* inverse Heusler Fe2CoAl: optB86b-vdW total magnetic moment 4.76 μB per formula unit
* Sc4Zr2Co2N (C2/m): r²SCAN total magnetic moment 0.00 μB per formula unit
* CaTiN2 (I-42d): r2SCAN+rVV10 total magnetic moment 0.00 μB per formula unit
* Er2Mg2Ru (I4/mmm): r²SCAN (remark: 4f moments left out) total magnetic moment 0.00 μB per formula unit
* CdCrO4 (Pmn2_1): r2SCAN+U total magnetic moment 0.00 μB per formula unit
* Ba2Fe2OSe2F2 (I4/mmm): HSE06 (remark: other calculations of this phase find no net moment) total magnetic moment 8.00 μB per formula unit
* MnFe2PdCo2 (P4mm): HSE06 (remark: another spin order may be lower) total magnetic moment 14.89 μB per formula unit
* W2Si (Fddd): r2SCAN-L total magnetic moment 0.00 μB per formula unit